When V5WN6 (space group P-62m) is calculated with r2SCAN, the shear sound speed (polycrystalline) is 5.911 km/s and the Debye temperature from elastic constants is 939.0 K. When AlMgSeTe<sub>3</sub>Tl (space group P1) is calculated with PBEsol, the shear sound speed (polycrystalline) is 1.611 km/s and the Debye temperature from elastic constants is 169.2 K. We ran PET-OMat-S (machine-learned potential) on AsBa<sub>4</sub>BrCl<sub>4</sub> (space group Cm) and found that its shear sound speed (polycrystalline) is 1.687 km/s and its Debye temperature from elastic constants is 165.5 K. When intermetallic PdCo<sub>2</sub>PtSn<sub>2</sub> (space group P3m1) is calculated with r2SCAN, the shear sound speed (polycrystalline) is 1.446 km/s and the Debye temperature from elastic constants is 194.4 K.